Simulation summary

Crystal	Symmetry	System	Method	N(E) within ~0.2 eV of E<sub>F</sub> [states/eV per atom]
SrAl<sub>2</sub>Ge<sub>2</sub>	P-3m1	same cell size and shape as SrAl<sub>2</sub>Si<sub>2</sub>	DFT (r2SCAN)	0.059